First-principles data

At the HSE06, as a correction to r2SCAN+rVV10 level, a (010) slab of InNHCl [Pmn2$_1$] shows a HSE06 ionization potential of the most stable surface of 7.47 eV and a surface HSE06 electron affinity of 4.34 eV.

At the HSE06, as a correction to r2SCAN+rVV10 level, a (001) slab of SrSnO$_2$ [P2$_1$/m] shows a HSE06 ionization potential of the most stable surface of 5.72 eV and a surface HSE06 electron affinity of 3.12 eV.